DFT results

1. C15 PrPt2 (111)/orthorhombic Al2TiO5 (010): r²SCAN+rVV10 shortest distance across the interface 2.09 Å, interface dipole barrier -0.79 eV
2. SrLa2Mn3O9 (space group #165): r²SCAN+U magnetization 0.73 T, spin polarization ratio at the Fermi level 100 %